Compound & Space group & Method & Result \\
\hline
Cu$_2$MgGeSe$_3$Te & Cm & HSEsol+SOC & conventional cell volume (Z = 2) 375.3 Å³ \\
NaCuTe & Pnma & r2SCAN+rVV10 & conventional cell volume (12 atoms) 289.7 Å³; volume per atom 24.14 Å³ \\
Al$_2$TiO$_5$ (dialuminium titanium pentaoxide) & Cmc2$_1$ & PET-MAD-S 1.6 (machine-learned potential) & conventional cell volume (Z = 4) 326.0 Å³; volume per atom 10.19 Å³ \\
Ga$_4$TiLa & P6/mmm & DFT (PBEsol) & conventional cell volume 113.6 Å³; number of formula units Z 1 \\
alpha-elemental tin & Fd-3m & PBE+D3 & conventional cell volume (8 atoms) 283.9 Å³; volume per atom 35.49 Å³ \\
WSi$_2$O$_6$ & C2/c & HSE06 hybrid DFT & conventional cell volume (36 atoms) 407.2 Å³ \\
YOsCl & P4/nmm & DFT (PBE) & conventional cell volume (6 atoms) 142.1 Å³; volume per atom 23.68 Å³ \\
YGa2 & P6/mmm & DFT (PBEsol) & conventional cell volume (Z = 1) 60.63 Å³; volume per atom 20.21 Å³ \\
Rb2Au2PaTe4 & C2/m & r2SCAN+rVV10 & conventional cell volume 618.8 Å³; number of formula units Z 2; volume per atom 34.38 Å³ \\
ZnAg$_3$ & I4/mmm & PET-OMat-S (machine-learned potential) & conventional cell volume (Z = 2) 136.6 Å³ \\
B2 AlPd & Pm-3m & r2SCAN0 & conventional cell volume 27.98 Å³; number of atoms in the cell 2 \\
ordered MgAuAl$_{0.25}$Ga$_{0.75}$ & P-43m & r2SCAN meta-GGA & conventional cell volume 237.6 Å³; number of atoms in the cell 12 \\
Ta$_3$ZrC$_4$ & R-3m & vdW-DF & conventional cell volume (hexagonal axes, 24 atoms) 285.8 Å³; volume per atom 11.91 Å³ \\
Cd$_4$TeSe$_3$ & Cm & PET-OMAD-S (machine-learned potential) & conventional cell volume 473.7 Å³; number of formula units Z 2 \\
SrIrTcO6 & P-31c & r2SCAN meta-GGA & conventional cell volume 250.0 Å³; number of atoms in the cell 18 \\
ZrSi2O6 & C222 & rigid-ion Morse (force field) & conventional cell volume 319.3 Å³; number of formula units Z 2; volume per atom 17.74 Å³ \\
Zn$_2$InPdBa & I4mm & HSE06 hybrid DFT & conventional cell volume 241.0 Å³; number of atoms in the cell 10; volume per atom 24.10 Å³ \\
BAl$_3$AsSb$_3$ & P3m1 & PET-OMat-S (machine-learned potential) & conventional cell volume (Z = 1) 209.6 Å³ \\
Al$_8$Fe$_4$Dy & I4/mmm & r2SCAN meta-GGA & conventional cell volume (26 atoms) 377.5 Å³ \\
AgMo & Pm-3m & MACE-MPA-0 (machine-learned potential) & conventional cell volume (2 atoms) 34.19 Å³ \\
In$_3$Pd$_{12}$Mn & P4/mmm & r2SCAN meta-GGA & conventional cell volume (16 atoms) 251.0 Å³ \\
AlFeVC & P-3m1 & r2SCAN meta-GGA & conventional cell volume (Z = 2) 89.68 Å³; volume per atom 11.21 Å³ \\
BiMgO$_5$P & P2$_1$/c & r2SCAN meta-GGA & conventional cell volume (Z = 4) 405.4 Å³; volume per atom 12.67 Å³ \\
SnAg & P6$_3$/mmc & DFT-LDA & conventional cell volume (4 atoms) 87.83 Å³ \\
Mn6Fe3Se10 & P2 & r2SCAN meta-GGA & conventional cell volume 476.9 Å³; number of formula units Z 1; volume per atom 25.10 Å³ \\
MgTaAu6 & P4/mmm & PET-MAD-S 1.6 (machine-learned potential) & conventional cell volume (8 atoms) 141.8 Å³; volume per atom 17.73 Å³ \\
orthorhombic Bi3IrO7 & Cmcm, No. 63 & r2SCAN meta-GGA & conventional cell volume 616.9 Å³; number of atoms in the cell 44 \\
willemite-II trisilicon tetranitride & I-43d & DFT (PBEsol) & conventional cell volume 268.9 Å³; number of formula units Z 4; volume per atom 9.605 Å³ \\
Sc$_8$Se & P-62m & DFT (PBEsol) & conventional cell volume 201.3 Å³; number of atoms in the cell 9 \\
AgLi$_3$I$_4$ & Pc & DFT (PBEsol) & conventional cell volume 514.3 Å³; number of formula units Z 2 \\
Cu$_3$Ba$_4$ & C2/m & r2SCAN meta-GGA & conventional cell volume (14 atoms) 533.6 Å³; volume per atom 38.12 Å³ \\
ordered Sc$_{0.5}$Al$_{0.25}$Ga$_{0.25}$N & Cm & r2SCAN+D3(BJ)-ATM & conventional cell volume (16 atoms) 161.8 Å³; volume per atom 10.11 Å³ \\